crystal, space group, case, theory, charge gap of the paramagnetic DMFT solution [eV], largest long-lived local moment of the paramagnet along a single axis from dynamical mean-field theory [Bohr magnetons], largest unscreened (instantaneous) local moment along one axis within DMFT [Bohr magnetons]
triclinic K3MgHf2Ti2Te10, P-1, "double counting: fixed, bands: r2scan, kelvin: 300", "r2SCAN+DMFT at 300 K with a fixed double counting, paramagnetic", 0.0, 0.43, 1.50
TiCrMnC, P4/nmm, "j: 0.9, double counting: fixed, bands: r2scan, kelvin: 600", "r2SCAN+DMFT at 600 K with J = 0.9 eV and a fixed double counting, paramagnetic", 0.0, 1.67, 2.66